First-principles data

AsBi<sub>5</sub>Sr<sub>8</sub> in I-4 by r²SCAN+rVV10 (remark: metallic, and in good metals electrons carry most of the heat) -> bulk over shear modulus 2.12, longitudinal sound speed 3.01 km/s, transverse sound speed 1.62 km/s, mean sound speed 1.81 km/s, Debye temperature 164 K, minimum lattice thermal conductivity 0.32 W/(m K)
Mg3HgO4 in Cmmm by DFT-r2SCAN -> bulk modulus 154 GPa